Simulation summary

r²SCAN gives Y2ZrIn3 in P4/mmm an unscreened Drude plasma frequency ħω_p of 3.96 eV, a smallest principal value of unscreened ħω_p of 3.03 eV, a lowest-energy plasmon of 13.01 eV, a solar absorptance αs (opaque) of 47 %, a T_lum (film thickness 10 nm) of 25 % and a hyperbolic spectral bandwidth Δ(ħω) of 0.00 eV.

r²SCAN gives In3Au3CuPd2 in P-62m, #189 an unscreened Drude plasma frequency ħω_p of 6.38 eV, a smallest principal value of unscreened ħω_p of 6.10 eV, a lowest-energy plasmon of 10.27 eV, a −ε1/ε2 at 633 nm of 1.7, a solar absorptance αs (opaque) of 25 % and a T_lum (film thickness 10 nm) of 40 %.

r²SCAN gives ZnLa6Ge in I4/mmm, #139 an unscreened Drude plasma frequency ħω_p of 2.52 eV, a smallest principal value of unscreened ħω_p of 2.04 eV, a lowest-energy plasmon of 11.15 eV, a −ε1/ε2 at 633 nm of 0.40, a solar absorptance αs (opaque) of 32 % and a T_lum (film thickness 10 nm) of 20 %.

r²SCAN predicts that ZrRh2Au in P4/mmm has an unscreened Drude plasma frequency ħω_p of 4.31 eV, a smallest principal value of unscreened ħω_p of 4.04 eV, a lowest-energy plasmon of 12.53 eV, a solar absorptance αs (opaque) of 44 %, a T_lum (film thickness 10 nm) of 11 % and a hyperbolic spectral bandwidth Δ(ħω) of 0.00 eV.

r²SCAN gives AuAg2Pd in P4/mmm, #123 an unscreened Drude plasma frequency ħω_p of 6.98 eV, a smallest principal value of unscreened ħω_p of 6.85 eV, a −ε1/ε2 at 633 nm of 0.75, a solar absorptance αs (opaque) of 33 %, a T_lum (film thickness 10 nm) of 37 % and a hyperbolic spectral bandwidth Δ(ħω) of 0.00 eV.

r²SCAN gives Ir2RuCr in P4/mmm, #123 an unscreened Drude plasma frequency ħω_p of 7.08 eV, a smallest principal value of unscreened ħω_p of 6.99 eV, a solar absorptance αs (opaque) of 31 %, a T_lum (film thickness 10 nm) of 8 %, a hyperbolic spectral bandwidth Δ(ħω) of 0.00 eV and an average interband ε₂ between 800 and 2500 nm of 48.

r²SCAN gives GaAgSr in P-6m2, #187 an unscreened Drude plasma frequency ħω_p of 5.51 eV, a smallest principal value of unscreened ħω_p of 5.31 eV, a −ε1/ε2 at 633 nm of 1.5, a solar absorptance αs (opaque) of 30 % and a T_lum (film thickness 10 nm) of 51 %.

r²SCAN gives In3AgSr in Cmcm, #63 an unscreened Drude plasma frequency ħω_p of 5.03 eV, a smallest principal value of unscreened ħω_p of 4.52 eV, a lowest-energy plasmon of 10.67 eV, a −ε1/ε2 at 633 nm of 0.28, a solar absorptance αs (opaque) of 36 % and a T_lum (film thickness 10 nm) of 26 %.

r²SCAN predicts that Au2Cu4Pt3 in C2/m, #12 has an unscreened Drude plasma frequency ħω_p of 5.04 eV, a smallest principal value of unscreened ħω_p of 4.65 eV, a −ε1/ε2 at 633 nm of 0.54, a solar absorptance αs (opaque) of 33 %, a T_lum (film thickness 10 nm) of 25 % and a hyperbolic spectral bandwidth Δ(ħω) of 0.00 eV.

r²SCAN predicts that Ba2MgNiIn6 in R-3m has an unscreened Drude plasma frequency ħω_p of 3.21 eV, a smallest principal value of unscreened ħω_p of 2.83 eV, a lowest-energy plasmon of 10.25 eV, a −ε1/ε2 at 633 nm of 0.60, a solar absorptance αs (opaque) of 37 % and a T_lum (film thickness 10 nm) of 23 %.

r²SCAN gives LaCu11Al in C2/m an unscreened Drude plasma frequency ħω_p of 4.33 eV, a smallest principal value of unscreened ħω_p of 3.55 eV, a lowest-energy plasmon of 12.37 eV, a −ε1/ε2 at 633 nm of 0.88, a solar absorptance αs (opaque) of 30 % and a T_lum (film thickness 10 nm) of 30 %.

r²SCAN predicts that MnNi5 in P-62m has an unscreened Drude plasma frequency ħω_p of 5.01 eV, a smallest principal value of unscreened ħω_p of 4.59 eV, a −ε1/ε2 at 633 nm of 0.49, a solar absorptance αs (opaque) of 33 %, a T_lum (film thickness 10 nm) of 24 % and an average interband ε₂ between 800 and 2500 nm of 41.